crystal, space group, case, method, result
ZnInGaO4, R3m, -, DFT-r2SCAN, nearest neighbours (Ga–O) 1.91 Å; nearest neighbours (Zn–O) 1.97 Å; nearest neighbours (In–O) 2.19 Å
VS3, Cmcm, with the lattice vectors of NbS3, DFT-r2SCAN, largest spin moment on one atom 1.177 μB